Simulation summary

In the lab, Mg2SiO4 (forsterite, Pnma) shows a heat capacity of 118.7 J/(mol K) (298 K).
Q: What does r2SCAN give for dimagnesium silicate (Mg2SiO4) [Fddd]?
A: The isochoric heat capacity (50 K) is 11.9 J/(mol K), the isochoric heat capacity (100 K) is 42.7 J/(mol K), the isochoric heat capacity (200 K) is 91.0 J/(mol K), the isochoric heat capacity (298 K) is 119.7 J/(mol K), the isochoric heat capacity (600 K) is 154.7 J/(mol K) and the isochoric heat capacity (1000 K) is 166.6 J/(mol K).

Task: estimate the r2SCAN result for M'-europium tantalate (EuTaO4).
Answer: isochoric heat capacity (50 K) 19.8 J/(mol K), isochoric heat capacity (100 K) 51.0 J/(mol K), isochoric heat capacity (200 K) 93.0 J/(mol K), isochoric heat capacity (298 K) 115.2 J/(mol K), isochoric heat capacity (600 K) 138.6 J/(mol K) and isochoric heat capacity (1000 K) 145.8 J/(mol K)

Task: estimate the r2SCAN+rVV10 result for C12H12N2O6 [P-1].
Answer: isochoric heat capacity (50 K) 77 J/(mol K), isochoric heat capacity (100 K) 138 J/(mol K), isochoric heat capacity (200 K) 218 J/(mol K), isochoric heat capacity (298 K) 298 J/(mol K), isochoric heat capacity (600 K) 496 J/(mol K) and isochoric heat capacity (1000 K) 627 J/(mol K)

Task: estimate the r2SCAN result for Sr2PdSn2O8 [C2/m].
Answer: isochoric heat capacity (50 K) 40 J/(mol K), isochoric heat capacity (100 K) 104 J/(mol K), isochoric heat capacity (200 K) 199 J/(mol K), isochoric heat capacity (298 K) 251 J/(mol K), isochoric heat capacity (600 K) 302 J/(mol K) and isochoric heat capacity (1000 K) 316 J/(mol K)

Q: What does r2SCAN give for AgCuZnF6 [P-31c]?
A: The isochoric heat capacity (50 K) is 45.0 J/(mol K), the isochoric heat capacity (100 K) is 103.5 J/(mol K), the isochoric heat capacity (200 K) is 170.1 J/(mol K), the isochoric heat capacity (298 K) is 196.2 J/(mol K), the isochoric heat capacity (600 K) is 216.9 J/(mol K) and the isochoric heat capacity (1000 K) is 221.4 J/(mol K).

Q: What does r2SCAN give for ThRu2Si2 [I4/mmm]?
A: The isochoric heat capacity (50 K) is 28.0 J/(mol K), the isochoric heat capacity (100 K) is 61.5 J/(mol K), the isochoric heat capacity (200 K) is 97.5 J/(mol K), the isochoric heat capacity (298 K) is 110.5 J/(mol K), the isochoric heat capacity (600 K) is 121.0 J/(mol K) and the isochoric heat capacity (1000 K) is 123.5 J/(mol K).

Q: What does r2SCAN give for BaRuTeO6 [P312]?
A: The isochoric heat capacity (50 K) is 34.2 J/(mol K), the isochoric heat capacity (100 K) is 74.7 J/(mol K), the isochoric heat capacity (200 K) is 135.0 J/(mol K), the isochoric heat capacity (298 K) is 170.1 J/(mol K), the isochoric heat capacity (600 K) is 207.9 J/(mol K) and the isochoric heat capacity (1000 K) is 217.8 J/(mol K).

Q: What does r2SCAN give for MgAu2F8 [P21/c]?
A: The isochoric heat capacity (50 K) is 58 J/(mol K), the isochoric heat capacity (100 K) is 119 J/(mol K), the isochoric heat capacity (200 K) is 190 J/(mol K), the isochoric heat capacity (298 K) is 226 J/(mol K), the isochoric heat capacity (600 K) is 260 J/(mol K) and the isochoric heat capacity (1000 K) is 268 J/(mol K).